DFT results

HfIrPt (Cmcm) | DFT-r2SCAN | intraband plasma frequency 4.78 eV | RMS Fermi velocity 5.95 ×10⁵ m/s | ρλ 13.3 ×10⁻¹⁶ Ω m² | smallest principal plasma frequency 4.54 eV | highest plasma frequency ω$_{p}$ in any direction 5.17 eV | product of bulk resistivity and mean free path (ρ$_{0λ}$) along the optimal axis 12.0 ×10⁻¹⁶ Ω m²
C4H4FN3O (P21/c) | DFT-HSE06 | theoretical minimum vertical gap between the valence and conduction bands 4.50 eV | theoretical E$_{g}$ (with SOC) 4.01 eV
Sc2VCo5B2 (P4/mbm) | DFT-r2SCAN | magnetic polarization J 0.18 T | spin polarization at E$_{F}$ 62 %
RhPt (Pmmn) | DFT-r2SCAN | absolute value of the spin moment μ$_{S}$ at the Rh site (SOC included) 0.00 μ_B | total spin magnetic moment with spin-orbit coupling 0.00 μB per formula unit
Fr$_{2}$SrNb$_{2}$O$_{7}$ (C2/m) | r2SCAN shifted to the HSE06 gap | refractive index n for 589 nm light polarised nearly normal to the b–c plane 2.08 | refractive index n$_{b}$ at 589 nm 2.10 | 589 nm refractive index for polarization 5° off the c-axis 2.16
LaAl$_{2}$ (P6/mmm) | DFT-r2SCAN | Al quadrupolar coupling magnitude 2.66 MHz | maximum aluminum nuclear quadrupole resonance (NQR) frequency 0.797 MHz
Cu$_{3}$Si (Pmmm) | DFT-r2SCAN | principal EFG component V$_{zz}$ at the Si site 2.04 ×10²¹ V/m² | silicon electric field gradient (EFG) asymmetry parameter 0.71
In$_{2}$GaSb$_{3}$ (Imm2) | PET-OMAD-S (machine-learned potential) | lowest zone-center optical phonon frequency (negative if imaginary) 43.54 cm-1 | directionally averaged lattice thermal conductivity κ$_{L}$ at 300 K 9.348 W m⁻¹ K⁻¹ | average lattice thermal conductivity of the isotopically pure crystal at 300 K 9.401 W m⁻¹ K⁻¹
BaRhV$_{2}$O$_{8}$ (P$\bar{3}$) | DFT-r2SCAN | maximum integrated spin magnetization within an atomic sphere 0.51 μ_B
Rb$_{5}$NbS$_{4}$Cl$_{2}$ (Amm2) | r2SCAN+rVV10 | energy above the hull (EAH) 61 meV per atom | cohesive energy 3.84 eV per atom | ρ 2.86 g/cm^3
K2RbScI6 (R3) | DFT-PBEsol (remark: doubtful) | electron effective mass 3.42 m₀
Al (111) bonded to SrO-ended SrTiO$_{3}$ (001) (cubic perovskite structure) | r2SCAN+rVV10 with HSE06 band edges | φ$_{Bn}$ 0.06 eV